DFT results

Compound & Symmetry & Functional & Net moment [μB/formula unit] \\
\hline
K4HI3 & R3m & DFT-r2SCAN & 0.00 \\